Formula & Symmetry & Functional & T$_{c}$ (μ* = 0.10, no 4f moments) [K] & T$_{c}$ (μ* = 0.16, no 4f moments) [K] \\
\hline
Er$_{3}$Cu$_{4}$Si$_{4}$ & No. 71 & r2SCAN & 0.00 & 0.00 \\